{"formula": "tetragonal O2Zr", "xc": "MACE-MPA-0 (machine-learned potential)", "conventional cell volume [Å³]": 70.57, "number of formula units Z": 2}
{"formula": "O3W", "sg": "P-42_1m", "xc": "DFT-PBE", "unit-cell volume [Å³]": 229.6, "number of formula units Z": 4}
{"formula": "Co2MnPdV4", "sg": "I4/mmm", "xc": "DFT-r2SCAN", "remark": "doubtful", "conventional cell volume [Å³]": 208.4, "number of atoms in the cell": 16}
{"formula": "AlNZr3", "sg": "Cmcm", "xc": "DFT-PBEsol", "unit cell volume [Å³]": 341.5, "number of formula units Z": 4, "volume per atom [Å³]": 17.07}
{"formula": "monoclinic GaTe", "xc": "PBE+D3(BJ)", "cell volume V (Z = 12) [Å³]": 708.6}
{"formula": "BaPbSe6Ta2", "sg": "P4/mmm", "xc": "r²SCAN+rVV10", "cell volume V (Z = 1) [Å³]": 258.3, "volume per atom [Å³]": 25.83}
{"formula": "O8Se2SrTl2", "sg": "R-3m", "xc": "DFT-PBEsol", "unit cell volume (hexagonal axes) [Å³]": 627.9, "number of atoms in the cell": 39}
{"formula": "Sc4Ge2Sb", "sg": "I-42d", "xc": "DFT-r2SCAN", "cell volume (Z = 4) [Å³]": 595.0, "volume per atom [Å³]": 21.25}